compound  space group  functional  remark  result
SnPtO4  #109  DFT-r2SCAN  signs depend on the cell's orientation  piezoelectric stress coefficient (e15) -0.06 C/m²; piezoelectric stress coefficient (e31) 0.08 C/m²; piezoelectric stress coefficient (e33) -0.12 C/m²
Bi2GeSe4  #160  r2SCAN+rVV10 and r2SCAN  signs depend on the cell's orientation  piezoelectric stress coefficient (e15) -0.32 C/m²; piezoelectric stress coefficient (e22) -0.37 C/m²; piezoelectric stress coefficient (e31) 0.02 C/m²; piezoelectric stress coefficient (e33) -0.84 C/m²
CsTbSiS4  P212121  r2SCAN+rVV10 and r2SCAN  signs depend on the cell's orientation  piezoelectric stress coefficient (e14) 0.00 C/m²; piezoelectric stress coefficient (e25) 0.02 C/m²; piezoelectric stress coefficient (e36) -0.04 C/m²
NiCuP2O7  #5  r2SCAN+U and HSE06  signs depend on the cell's orientation  piezoelectric stress coefficient (e34) -1.41 C/m²; piezoelectric stress coefficient (e36) -0.19 C/m²
Ag2BaGeSe2S2  #5  r2SCAN+rVV10 and r2SCAN  signs depend on the cell's orientation  piezoelectric stress coefficient (e34) 0.02 C/m²; piezoelectric stress coefficient (e36) -0.04 C/m²
TeSe2  #1  r2SCAN+rVV10 and r2SCAN  signs depend on the cell's orientation  piezoelectric stress coefficient (e31) -0.14 C/m²; piezoelectric stress coefficient (e32) -0.19 C/m²; piezoelectric stress coefficient (e33) -0.33 C/m²; piezoelectric stress coefficient (e34) -0.09 C/m²; piezoelectric stress coefficient (e35) -0.65 C/m²; piezoelectric stress coefficient (e36) 0.16 C/m²
CsSiP2O7F  #4  DFT-r2SCAN  signs depend on the cell's orientation  piezoelectric stress coefficient (e14) -0.01 C/m²; piezoelectric stress coefficient (e16) -0.14 C/m²; piezoelectric stress coefficient (e21) -0.25 C/m²; piezoelectric stress coefficient (e22) -0.07 C/m²; piezoelectric stress coefficient (e23) -0.21 C/m²; piezoelectric stress coefficient (e25) -0.01 C/m²
Ba2Se3S  #1  r2SCAN+rVV10 and r2SCAN  signs depend on the cell's orientation  piezoelectric stress coefficient (e21) 0.01 C/m²; piezoelectric stress coefficient (e22) 0.07 C/m²; piezoelectric stress coefficient (e23) 0.01 C/m²; piezoelectric stress coefficient (e24) 0.02 C/m²; piezoelectric stress coefficient (e25) 0.03 C/m²; piezoelectric stress coefficient (e26) -0.03 C/m²
AlZn2CuS4  #121  DFT-r2SCAN  signs depend on the cell's orientation  piezoelectric stress coefficient (e14) -0.16 C/m²; piezoelectric stress coefficient (e36) -0.13 C/m²
Cu6NbVSe8  P-42m  DFT-r2SCAN  signs depend on the cell's orientation  piezoelectric stress coefficient (e14) -0.12 C/m²; piezoelectric stress coefficient (e36) -0.12 C/m²
CaHPO4  P1  DFT-r2SCAN  signs depend on the cell's orientation  piezoelectric stress coefficient (e21) 0.01 C/m²; piezoelectric stress coefficient (e22) 0.01 C/m²; piezoelectric stress coefficient (e23) -0.07 C/m²; piezoelectric stress coefficient (e24) 0.16 C/m²; piezoelectric stress coefficient (e25) 0.00 C/m²; piezoelectric stress coefficient (e26) -0.04 C/m²
Nb3FeBi6O18  #1  r2SCAN+U and HSE06  signs depend on the cell's orientation  piezoelectric stress coefficient (e21) -2.97 C/m²; piezoelectric stress coefficient (e22) -4.11 C/m²; piezoelectric stress coefficient (e23) -1.71 C/m²; piezoelectric stress coefficient (e24) -0.61 C/m²; piezoelectric stress coefficient (e25) -0.10 C/m²; piezoelectric stress coefficient (e26) -0.04 C/m²
ZrCu4Te4  #121  r2SCAN+rVV10 and r2SCAN  signs depend on the cell's orientation  piezoelectric stress coefficient (e14) 0.01 C/m²; piezoelectric stress coefficient (e36) -0.02 C/m²
InScSr2S5  #36  DFT-r2SCAN  signs depend on the cell's orientation  piezoelectric stress coefficient (e15) 0.24 C/m²; piezoelectric stress coefficient (e24) 0.22 C/m²; piezoelectric stress coefficient (e31) 0.22 C/m²; piezoelectric stress coefficient (e32) 0.41 C/m²; piezoelectric stress coefficient (e33) 0.69 C/m²
BeZnSe2  #8  DFT-r2SCAN  signs depend on the cell's orientation  piezoelectric stress coefficient (e31) -0.04 C/m²; piezoelectric stress coefficient (e32) 0.06 C/m²; piezoelectric stress coefficient (e33) -0.04 C/m²; piezoelectric stress coefficient (e35) 0.04 C/m²
FeGe4P4  #1  DFT-r2SCAN  signs depend on the cell's orientation  piezoelectric stress coefficient (e21) 0.02 C/m²; piezoelectric stress coefficient (e22) 0.21 C/m²; piezoelectric stress coefficient (e23) 0.08 C/m²; piezoelectric stress coefficient (e24) 0.02 C/m²; piezoelectric stress coefficient (e25) 0.05 C/m²; piezoelectric stress coefficient (e26) 0.07 C/m²
Ca2TiO(PO4)2  Cc  DFT-r2SCAN  signs depend on the cell's orientation  piezoelectric stress coefficient (e31) -0.55 C/m²; piezoelectric stress coefficient (e32) -0.48 C/m²; piezoelectric stress coefficient (e33) -1.67 C/m²; piezoelectric stress coefficient (e35) -0.22 C/m²
Fe2BaS3  #6  r2SCAN and PBEsol+U  signs depend on the cell's orientation  piezoelectric stress coefficient (e31) 0.06 C/m²; piezoelectric stress coefficient (e32) -0.01 C/m²; piezoelectric stress coefficient (e33) -0.04 C/m²; piezoelectric stress coefficient (e35) 0.04 C/m²
CdAg2SiTeSe3  #8  r2SCAN+rVV10 and r2SCAN  signs depend on the cell's orientation  piezoelectric stress coefficient (e11) 0.03 C/m²; piezoelectric stress coefficient (e12) 0.14 C/m²; piezoelectric stress coefficient (e13) 0.08 C/m²; piezoelectric stress coefficient (e15) 0.21 C/m²; piezoelectric stress coefficient (e24) -0.21 C/m²; piezoelectric stress coefficient (e26) -0.01 C/m²
PdSi3P2  P1  DFT-r2SCAN  signs depend on the cell's orientation  piezoelectric stress coefficient (e21) 0.07 C/m²; piezoelectric stress coefficient (e22) -0.62 C/m²; piezoelectric stress coefficient (e23) 0.09 C/m²; piezoelectric stress coefficient (e24) 0.13 C/m²; piezoelectric stress coefficient (e25) -0.02 C/m²; piezoelectric stress coefficient (e26) 0.13 C/m²
Al4BaSe7  #7  r2SCAN+rVV10 and r2SCAN  signs depend on the cell's orientation  piezoelectric stress coefficient (e11) -0.44 C/m²; piezoelectric stress coefficient (e12) 0.07 C/m²; piezoelectric stress coefficient (e13) 0.17 C/m²; piezoelectric stress coefficient (e15) 0.00 C/m²; piezoelectric stress coefficient (e24) -0.07 C/m²; piezoelectric stress coefficient (e26) -0.05 C/m²
NbCu3SeS3  #160  DFT-r2SCAN  signs depend on the cell's orientation  piezoelectric stress coefficient (e15) -0.06 C/m²; piezoelectric stress coefficient (e22) -0.10 C/m²; piezoelectric stress coefficient (e31) -0.07 C/m²; piezoelectric stress coefficient (e33) 0.07 C/m²
Mo3WSe2S6  #187  r2SCAN+rVV10 and r2SCAN  signs depend on the cell's orientation  piezoelectric stress coefficient (e22) 0.04 C/m²
Mo2V4O13  #1  r2SCAN+U and HSE06  signs depend on the cell's orientation  piezoelectric stress coefficient (e21) -0.04 C/m²; piezoelectric stress coefficient (e22) -0.17 C/m²; piezoelectric stress coefficient (e23) 0.04 C/m²; piezoelectric stress coefficient (e24) 0.04 C/m²; piezoelectric stress coefficient (e25) 0.00 C/m²; piezoelectric stress coefficient (e26) -0.14 C/m²